First-principles data

| formula | symmetry | method | result |
|---|---|---|---|
| tin monocarbide | No. 194 | LDA | cell volume V (4 atoms) 77.95 Å³ |
| CsRbCl2 | No. 164 | vdW-DF-cx | cell volume V 152.2 Å³; number of formula units Z 1; volume per atom 38.06 Å³ |
| MgZnSe2 | P-4m2 | r²SCAN | cell volume V 97.72 Å³; number of formula units Z 1; volume per atom 24.43 Å³ |
| BaSe2 | C2/c | GGA-PBEsol | cell volume V (12 atoms) 382.8 Å³ |
| MoGe | No. 198 | r2SCAN-L | cell volume V 124.1 Å³; number of formula units Z 4 |
| ordered In0.4Ga0.6As | No. 160 | GGA-PBEsol | cell volume V (hexagonal axes, 30 atoms) 747.3 Å³ |
| dimanganese trisulfide | No. 167 | GGA-PBEsol | cell volume V (hexagonal axes) 434.3 Å³; number of formula units Z 6 |
| CsMnSb | No. 129 | r2SCAN+rVV10 | cell volume V (Z = 2) 199.0 Å³ |
| LiGa | No. 227 | r²SCAN | cell volume V 234.9 Å³; number of atoms in the cell 16 |
| NaInS2 | No. 166 | r2SCAN+rVV10 | cell volume V (hexagonal axes, Z = 3) 247.9 Å³ |
| Ir3In | No. 221 | SG4 | cell volume V 60.99 Å³; number of atoms in the cell 4; volume per atom 15.25 Å³ |
| BaAl2Si2 | No. 62 | PET-OMAD-S (machine-learned potential) | cell volume V (Z = 4) 456.4 Å³ |